At the DFT-HSE06 level, Vac_Ba in BaAl(BO3)F2 [#190] (remark: further charges may be stable) shows a transition level below conduction band (+2/+1) of 7.83 eV, a transition level above valence band (+1/-2) of 1.32 eV and a transition level below conduction band (+1/-2) of 6.98 eV.